First-principles data

When ScNbGe [P4/nmm] is calculated with r²SCAN, the unit cell volume (6 atoms) is 114.1 Å³. When tetragonal Sr2SiAs2F2 [P-4m2] is calculated with r²SCAN+rVV10, the unit-cell volume is 140.1 Å³ and the number of formula units Z is 1. When trigonal Ni9PbGe2 [P-3m1] is calculated with r²SCAN, the volume of the conventional unit cell (12 atoms) is 141.8 Å³ and the volume per atom is 11.81 Å³. When CdHg3Se2Te2 [Cmm2] is calculated with r²SCAN, the volume of the unit cell is 519.0 Å³ and the number of atoms in the cell is 16. We ran GGA-PBE on rhombohedral NbMo2B6 [R-3m] and found that its unit cell volume (hexagonal axes) is 242.2 Å³ and its number of formula units Z is 3. We ran HSE06+D3 on ZrPt2S3Se3 [P3m1] and found that its volume of the unit cell is 192.7 Å³, its number of atoms in the cell is 9 and its volume per atom is 21.41 Å³. When monoclinic iron thiochromite [C2/m] is calculated with PET-OMat-S (machine-learned potential), the volume of the conventional unit cell is 201.3 Å³ and the number of atoms in the cell is 14. We ran r²SCAN on cubic Pt3Al and found that its unit cell volume is 58.84 Å³, its number of formula units Z is 1 and its volume per atom is 14.71 Å³. When trirutile Ta2VO6 is calculated with HSE, the unit cell volume is 208.3 Å³ and the number of formula units Z is 2. We ran PET-MAD-S 1.6 (machine-learned potential) on hexagonal MoTaN2 [P-6m2] and found that its unit cell volume is 41.41 Å³ and its number of atoms in the cell is 4. When orthorhombic TiRhAs [Pnma] is calculated with r²SCAN+rVV10, the conventional cell volume (Z = 4) is 177.6 Å³ and the volume per atom is 14.80 Å³. When trigonal Sc3HfSn2C2 [P3m1] is calculated with SevenNet-l3i5 (machine-learned potential), the cell volume (8 atoms) is 146.4 Å³.